Simulation summary

Calculations on hexagonal Y₃CoAl₃Ge₂ in P6̄2m, #189 with r2SCAN meta-GGA yield a volume of the conventional unit cell (Z = 1) of 172.4 Å³.
With HSE06 hybrid DFT, we obtain for orthorhombic TlLuF₄ in Pnma, #62 a cell volume of 370.3 Å³ and a number of atoms in the cell of 24.
Calculations on NiAgCu2 in I-4m2 with r2SCAN meta-GGA yield a unit-cell volume (Z = 2) of 101.1 Å³ and a volume per atom of 12.63 Å³.
With r2SCAN meta-GGA, we obtain for Sc6PdSb2 in P-62m a unit cell volume (9 atoms) of 203.5 Å³.
Calculations on Ag8Si in I4/mmm with GFN1-xTB (tight binding) yield a cell volume V (18 atoms) of 329.9 Å³.
With r2SCAN meta-GGA, we obtain for Sc4Mo5C9 in P-6m2 a volume of the unit cell of 197.8 Å³, a number of formula units Z of 1 and a volume per atom of 10.99 Å³.
With r2SCAN meta-GGA, we obtain for triclinic NaY₁₁Zr₃TcO₂₄ in P1, #1 a unit-cell volume (Z = 1) of 579.2 Å³ and a volume per atom of 14.48 Å³.
With r2SCAN+rVV10, we obtain for tetragonal BaMgGa₂ in I4₁/amd, #141 a unit cell volume (16 atoms) of 494.2 Å³ and a volume per atom of 30.89 Å³.
With TPSS, we obtain for Ta2O5 in I4/mmm a unit cell volume (14 atoms) of 269.3 Å³.
Calculations on monoclinic Li₂Al₂SeS₃ in C2, #5 with HSE06 hybrid DFT yield a unit cell volume of 329.3 Å³ and a number of formula units Z of 2.
With MACE-MPA-0 (machine-learned potential), we obtain for tetragonal Fe₁₄CoPd in I4/mmm, #139 a volume of the unit cell (Z = 2) of 387.6 Å³ and a volume per atom of 12.11 Å³.
Calculations on MgVI6 in R-3m with r2SCAN+U+rVV10 yield a unit cell volume (hexagonal axes) of 1232 Å³ and a number of formula units Z of 3.